First-principles data

Formula & Symmetry & Functional & Unit-cell volume (28 atoms) [Å³] & Volume per atom [Å³] \\
\hline
Sr4TiGeO8 & Cmmm & r2SCAN meta-GGA & 372.6 & 13.31 \\